First-principles data

We ran r2SCAN+rVV10 with HSE06 band edges on gallium antimonide (100) [F-43m]/molybdenum ditelluride (0001) [P63/mmc], coincidence cell 2 and found that its VBO (GaSb − MoTe2) is 1.06 eV and its CBO (GaSb − MoTe2) is 0.464 eV.
We ran r2SCAN+U on BaNi2O6Sr in P-6m2 (remark: has imaginary modes) and found that its ion-clamped dielectric constant is 5.54, its index of refraction is 2.35, its birefringence Δn is 0.695, its sub-bandgap reflectance is 0.163, its clamped-ion polarisability is 18.1 Å³ per formula unit and its highest polar LO phonon frequency is 675 cm-1.
When CN2NbZr2 in Imm2 (in the unit cell of HfZr2CN2) is calculated with r²SCAN, the ⟨d_NN⟩ is 2.263 Å and the avg. NN distance at the Nb site (6 neighbors) is 2.302 Å.
When Au2Nb in I4/mmm is calculated with r²SCAN, the elastic constant C11 is 219 GPa, the elastic constant C12 is 144 GPa, the elastic constant C13 is 148 GPa, the elastic constant C33 is 229 GPa, the elastic constant C44 is 68.2 GPa and the elastic constant C66 is 40.7 GPa.